DFT results

When tetragonal NiPd<sub>3</sub>Au<sub>4</sub> (space group No. 139) is calculated with r2SCAN, the formation energy is -0.04 eV per atom.
When triclinic CuAgGa<sub>2</sub>S<sub>2</sub>Se<sub>2</sub> (space group No. 1) is calculated with MACE-MPA-0 (machine-learned potential), the formation energy is -0.50 eV per atom.
When orthorhombic NiCr<sub>2</sub>Te<sub>2</sub> (space group No. 72) is calculated with r²SCAN+rVV10, the formation energy is -0.20 eV per atom.
We ran r2SCAN on orthorhombic Be<sub>4</sub>CdPo<sub>3</sub>Te<sub>2</sub> (space group No. 44) and found that its formation energy is -0.27 eV per atom.
We ran r2SCAN on tetragonal BeGeP<sub>2</sub> (space group No. 115) and found that its formation energy is -0.34 eV per atom.
When tetragonal Ra<sub>2</sub>TiTaO<sub>6</sub> (space group No. 139) is calculated with r²SCAN+U, the formation energy is -3.29 eV per atom.
We ran r2SCAN on hexagonal Na<sub>6</sub>FeS<sub>4</sub> (space group No. 186) and found that its formation energy is -1.15 eV per atom.
When rhombohedral Hf<sub>3</sub>N (space group No. 167) is calculated with r2SCAN, the formation energy is -1.03 eV per atom.
We ran r²SCAN+rVV10 on monoclinic Na<sub>2</sub>SeO<sub>3</sub> (space group No. 14) and found that its formation energy is -1.61 eV per atom. In experiments on it, the formation enthalpy is -958.6 kJ/mol (298 K).
We ran r2SCAN on monoclinic Ag<sub>2</sub>CmO<sub>4</sub> (space group No. 15) and found that its formation energy is -1.41 eV per atom.
When monoclinic Th<sub>4</sub>GeAsSe<sub>2</sub> (space group No. 10) is calculated with r²SCAN+rVV10, the formation energy is -1.55 eV per atom.
When hexagonal ZrNiP (space group No. 194) is calculated with r2SCAN, the formation energy is -1.25 eV per atom.
We ran r2SCAN on orthorhombic Ca<sub>4</sub>CuAl<sub>3</sub> (space group No. 25) and found that its formation energy is -0.20 eV per atom.
We ran r²SCAN+rVV10 on trigonal Fe<sub>2</sub>Al (space group No. 164) and found that its formation energy is -0.13 eV per atom.
We ran r2SCAN on Ag2GaBS4 (space group I-4) and found that its formation energy is -0.48 eV per atom.
When CoNiPt6 (space group I4/mmm) is calculated with PBEsol, the formation energy is -0.05 eV per atom.
When trigonal Co<sub>2</sub>NiSi<sub>6</sub> (space group No. 164) is calculated with r2SCAN, the formation energy is -0.42 eV per atom.
When orthorhombic MnPd<sub>2</sub> (space group No. 71) is calculated with r2SCAN, the formation energy is -0.41 eV per atom.
We ran r²SCAN+rVV10 on Ca2ZnSb (space group Amm2) and found that its formation energy is -0.78 eV per atom.
We ran PBEsol on KAgH3 (space group I4/mmm) and found that its formation energy is -0.05 eV per atom.
When tetragonal Sr<sub>2</sub>ZnO<sub>2</sub>Cl<sub>2</sub> (space group No. 139) is calculated with r2SCAN, the formation energy is -2.57 eV per atom.
We ran r2SCAN on orthorhombic Mn<sub>2</sub>O<sub>3</sub> (space group No. 73) and found that its formation energy is -2.07 eV per atom. Measurements on Mn2O3 (cubic, Ia-3) find a formation enthalpy of -958 kJ/mol, or -1.99 eV/atom (298 K).
We ran r²SCAN-L on cubic Be<sub>6</sub>CdHgTe<sub>8</sub> (space group No. 216) (remark: doubtful: it includes the strain energy of another functional's geometry) and found that its formation energy is -0.35 eV per atom.
We ran PET-OMat-S (machine-learned potential) on ZnCd5S4Se2 (space group Cm) and found that its formation energy is -0.65 eV per atom.